Task: estimate the r²SCAN result for tetragonal Au2Zn2In (P4/mbm).
Answer: ε2 at 3 eV excluding the intraband (Drude) term 6.6 and ε2 at 5 eV excluding the intraband (Drude) term 3.0

Q: What does r²SCANh give for hexagonal Zn2Ti3O8 (P63mc)?
A: The theoretical minimum vertical gap between the valence and conduction bands is 3.77 eV, the crystallographic density Dx is 4.75 g/cm^3 and the energy relative to competing phases is 43 meV/atom.
In the lab, ZnTi1.5O4 (alloy, spinel, Fd-3m) shows a density of 4.52 g/cm³ (X-ray density).